Simulation summary

Q: What does r2SCAN give for tetragonal BaAl4 (I4/mmm, no. 139)?
A: The electrons per atom (filled shells, Ba 5p) is 5.9, the band centre from the Fermi level (filled shells, Ba 5p) is -13.66 eV, the electrons per atom (filled shells, Al 3p) is 2.4 and the band centre from the Fermi level (filled shells, Al 3p) is -2.96 eV.

Task: estimate the r2SCAN result for tetragonal DyNi2B2C (dysprosium nickel borocarbide) (I4/mmm, no. 139).
Answer: electrons per atom (filled shells, C 2p) 3.3 and band centre from the Fermi level (filled shells, C 2p) -5.06 eV

Q: What does r2SCAN give for triclinic La13Mg2 (P-1, no. 2)?
A: The electrons per atom (filled shells, La 5d) is 2.4, the band centre from the Fermi level (filled shells, La 5d) is -0.92 eV, the electrons per atom (filled shells, La 4f) is 0.1 and the band centre from the Fermi level (filled shells, La 4f) is -0.58 eV.

Q: What does r2SCAN give for tetragonal NiRuIn2 (P4/mmm, no. 123)?
A: The electrons per atom (filled shells, Ni 3d) is 9.0, the band centre from the Fermi level (filled shells, Ni 3d) is -1.79 eV, the electrons per atom (filled shells, Ru 4d) is 7.6, the band centre from the Fermi level (filled shells, Ru 4d) is -2.22 eV, the electrons per atom (filled shells, In 5s) is 1.0 and the band centre from the Fermi level (filled shells, In 5s) is -6.90 eV.

Task: estimate the r2SCAN result for orthorhombic HfZr2IrAu2Al3 (Amm2, no. 38).
Answer: electrons per atom (filled shells, Hf 5d) 3.0, band centre from the Fermi level (filled shells, Hf 5d) -2.46 eV, electrons per atom (filled shells, Zr 4d) 3.0, band centre from the Fermi level (filled shells, Zr 4d) -2.20 eV, electrons per atom (filled shells, Ir 5d) 8.0 and band centre from the Fermi level (filled shells, Ir 5d) -3.34 eV

Q: What does r2SCAN give for YZrMo4 (F-43m)?
A: The electrons per atom (filled shells, Y 4d) is 2.1, the band centre from the Fermi level (filled shells, Y 4d) is -1.55 eV, the electrons per atom (filled shells, Zr 4d) is 2.9, the band centre from the Fermi level (filled shells, Zr 4d) is -1.38 eV, the electrons per atom (filled shells, Mo 4d) is 5.2 and the band centre from the Fermi level (filled shells, Mo 4d) is -1.94 eV.

Task: estimate the r2SCAN result for cubic KNbO3 (potassium metaniobate) (Pm-3m, no. 221).
Answer: electrons per atom (filled shells, K 3p) 6.0, band centre from the valence band top (filled shells, K 3p) -11.14 eV, electrons per atom (filled shells, Nb 4d) 2.5, band centre from the valence band top (filled shells, Nb 4d) -3.63 eV, electrons per atom (filled shells, O 2p) 4.9 and band centre from the valence band top (filled shells, O 2p) -2.22 eV

Task: estimate the r²SCAN+U result for triclinic V2O3F3 (P1, no. 1).
Answer: electrons per atom (filled shells, V 3d) 2.8, band centre from the valence band top (filled shells, V 3d) -4.09 eV, electrons per atom (filled shells, O 2p) 4.6, band centre from the valence band top (filled shells, O 2p) -3.45 eV, electrons per atom (filled shells, F 2p) 5.6 and band centre from the valence band top (filled shells, F 2p) -4.77 eV

Task: estimate the r2SCAN result for TaCoNiRh (Pmmm).
Answer: electrons per atom (filled shells, Rh 4d) 8.3 and band centre from the Fermi level (filled shells, Rh 4d) -3.62 eV

Q: What does r²SCAN+U give for monoclinic Ag3FeBr2F6 (C2, no. 5)?
A: The electrons per atom (filled shells, Ag 4d) is 9.6, the band centre from the Fermi level (filled shells, Ag 4d) is -2.49 eV, the electrons per atom (filled shells, Fe 3d) is 5.5, the band centre from the Fermi level (filled shells, Fe 3d) is -6.16 eV, the electrons per atom (filled shells, Br 4p) is 5.3 and the band centre from the Fermi level (filled shells, Br 4p) is -2.51 eV.

Task: estimate the r2SCAN result for tetragonal ScSn2 (I41/amd, no. 141).
Answer: electrons per atom (filled shells, Sc 3d) 2.0, band centre from the Fermi level (filled shells, Sc 3d) -1.64 eV, electrons per atom (filled shells, Sn 5s) 1.5, band centre from the Fermi level (filled shells, Sn 5s) -7.27 eV, electrons per atom (filled shells, Sn 5p) 2.8 and band centre from the Fermi level (filled shells, Sn 5p) -3.02 eV

Q: What does r2SCAN give for Hf6NbAl5 (Cmmm)?
A: The electrons per atom (filled shells, Hf 5d) is 3.1, the band centre from the Fermi level (filled shells, Hf 5d) is -1.96 eV, the electrons per atom (filled shells, Nb 4d) is 4.4, the band centre from the Fermi level (filled shells, Nb 4d) is -1.68 eV, the electrons per atom (filled shells, Al 3p) is 2.3 and the band centre from the Fermi level (filled shells, Al 3p) is -2.86 eV.

Q: What does r2SCAN give for trigonal Rb3GdSb2O6 (P-3m1, no. 164)?
A: The electrons per atom (filled shells, Rb 4p) is 6.0, the band centre from the valence band top (filled shells, Rb 4p) is -9.86 eV, the electrons per atom (filled shells, Gd 5d) is 1.3, the band centre from the valence band top (filled shells, Gd 5d) is -2.80 eV, the electrons per atom (filled shells, Gd 4f) is 7.1 and the band centre from the valence band top (filled shells, Gd 4f) is -2.70 eV.

Q: What does r2SCAN give for tetragonal La2Cu4GaSn3 (P-4m2, no. 115)?
A: The electrons per atom (filled shells, Ga 4s) is 1.3, the band centre from the Fermi level (filled shells, Ga 4s) is -6.14 eV, the electrons per atom (filled shells, Ga 4p) is 2.3, the band centre from the Fermi level (filled shells, Ga 4p) is -2.83 eV, the electrons per atom (filled shells, Sn 5s) is 1.4 and the band centre from the Fermi level (filled shells, Sn 5s) is -7.69 eV.

Q: What does r2SCAN give for TiV6Mn2 (C2/m)?
A: The electrons per atom (filled shells, Ti 3d) is 3.0, the band centre from the Fermi level (filled shells, Ti 3d) is -1.72 eV, the electrons per atom (filled shells, V 3d) is 4.0, the band centre from the Fermi level (filled shells, V 3d) is -1.58 eV, the electrons per atom (filled shells, Mn 3d) is 6.0 and the band centre from the Fermi level (filled shells, Mn 3d) is -1.72 eV.

Q: What does r²SCAN+rVV10 give for Sb4O6I (C2/m)?
A: The electrons per atom (filled shells, Sb 5s) is 1.5, the band centre from the Fermi level (filled shells, Sb 5s) is -6.59 eV, the electrons per atom (filled shells, Sb 5p) is 1.5, the band centre from the Fermi level (filled shells, Sb 5p) is -3.95 eV, the electrons per atom (filled shells, O 2p) is 5.0 and the band centre from the Fermi level (filled shells, O 2p) is -3.58 eV.

Q: What does r²SCAN+rVV10 give for trigonal Rb6HgO2 (P-31m, no. 162)?
A: The electrons per atom (filled shells, Rb 4p) is 6.0, the band centre from the Fermi level (filled shells, Rb 4p) is -12.22 eV, the electrons per atom (filled shells, Hg 5d) is 10, the band centre from the Fermi level (filled shells, Hg 5d) is -7.79 eV, the electrons per atom (filled shells, O 2p) is 5.3 and the band centre from the Fermi level (filled shells, O 2p) is -1.41 eV.

Task: estimate the r²SCAN+rVV10 result for tetragonal Rb2HgPdI6 (I4/mmm, no. 139).
Answer: electrons per atom (filled shells, I 5p) 5.4 and band centre from the valence band top (filled shells, I 5p) -1.79 eV

Q: What does r2SCAN give for orthorhombic Cs5PaF9 (Cmc21, no. 36)?
A: The electrons per atom (filled shells, F 2p) is 5.7 and the band centre from the valence band top (filled shells, F 2p) is -5.98 eV.

Q: What does r2SCAN give for monoclinic CaGe7N10 (Pc, no. 7)?
A: The electrons per atom (filled shells, Ge 4s) is 0.8, the band centre from the valence band top (filled shells, Ge 4s) is -9.93 eV, the electrons per atom (filled shells, Ge 4p) is 1.2, the band centre from the valence band top (filled shells, Ge 4p) is -4.42 eV, the electrons per atom (filled shells, N 2p) is 4.4 and the band centre from the valence band top (filled shells, N 2p) is -2.97 eV.

Q: What does r2SCAN give for monoclinic Cu6ZnGa3 (P21/m, no. 11)?
A: The electrons per atom (filled shells, Ga 4p) is 2.7 and the band centre from the Fermi level (filled shells, Ga 4p) is -4.31 eV.

Task: estimate the r2SCAN result for rhombohedral Rh4CuGe2 (R-3m, no. 166).
Answer: electrons per atom (filled shells, Rh 4d) 8.4, band centre from the Fermi level (filled shells, Rh 4d) -2.48 eV, electrons per atom (filled shells, Cu 3d) 9.7, band centre from the Fermi level (filled shells, Cu 3d) -2.75 eV, electrons per atom (filled shells, Ge 4s) 1.4 and band centre from the Fermi level (filled shells, Ge 4s) -9.58 eV

Task: estimate the r2SCAN result for orthorhombic Y3ZnC (Pnma, no. 62).
Answer: electrons per atom (filled shells, Y 4d) 2.1, band centre from the Fermi level (filled shells, Y 4d) -1.46 eV, electrons per atom (filled shells, Zn 3d) 9.9, band centre from the Fermi level (filled shells, Zn 3d) -6.84 eV, electrons per atom (filled shells, C 2p) 3.4 and band centre from the Fermi level (filled shells, C 2p) -1.74 eV

Task: estimate the r²SCAN+rVV10 result for monoclinic C8H7BrN2 (P21/c, no. 14).
Answer: electrons per atom (filled shells, Br 4p) 5.0 and band centre from the valence band top (filled shells, Br 4p) -2.86 eV